DFT results

compound & symmetry & method & remark & result \\
\hline
CoF$_3$ & R$\bar{3}$c & RPBE & doubtful & unit cell volume (hexagonal axes, 24 atoms) 293.4 Å³ \\
RhRuCaP$_2$ & P4/nmm & r2SCAN meta-GGA & - & unit cell volume (Z = 2) 158.9 Å³ \\
BaAu2O2 & I41/amd & r2SCAN meta-GGA & - & unit cell volume (Z = 4) 383.2 Å³ \\
AlBiO$_3$ & R3m & HSE06+D3 & - & unit cell volume (hexagonal axes, Z = 3) 161.8 Å³ \\
Al$_8$Mn$_4$Lu & I4/mmm & revPBE & - & unit cell volume 379.2 Å³; number of formula units Z 2; volume per atom 14.58 Å³ \\
MoW$_5$ & P4/mmm & vdW-DF2 & - & unit cell volume (Z = 1) 102.2 Å³ \\
Cr$_2$Hf$_3$C$_2$N$_3$ & I4mm & r2SCAN meta-GGA & - & unit cell volume (Z = 2) 220.9 Å³ \\
Al2B4As3Sb3 & P3m1 & PET-MAD-S 1.6 (machine-learned potential) & - & unit cell volume (Z = 1) 227.2 Å³; volume per atom 18.93 Å³ \\
SnGe4SSe4 & Cm & PET-OMat-S (machine-learned potential) & - & unit cell volume 485.8 Å³; number of formula units Z 2 \\
ordered ZnTe$_{0.5}$Se$_{0.5}$ & I$\bar{4}$2d & r2SCAN meta-GGA & - & unit cell volume (16 atoms) 408.2 Å³ \\
alpha-PbO$_2$ & Pbcn & r2SCAN meta-GGA & - & unit cell volume 164.4 Å³; number of formula units Z 4 \\
4H-SiC & P6$_3$mc & r2SCAN+rVV10 & - & unit cell volume (8 atoms) 82.40 Å³; volume per atom 10.30 Å³ \\
ZnMgCa & I4mm & SCAN & - & unit cell volume 142.8 Å³; number of formula units Z 2 \\
Al$_2$AsSb & P$\bar{4}$m2 & DFT (PBEsol) & - & unit cell volume 105.3 Å³; number of formula units Z 1 \\
GaAs & R$\bar{3}$m & PET-OMat-S (machine-learned potential) & - & unit cell volume (hexagonal axes, Z = 6) 291.2 Å³ \\
LiNbO3-type TiZnO$_3$ & - & r2SCAN meta-GGA & - & unit cell volume (hexagonal axes, Z = 6) 307.8 Å³ \\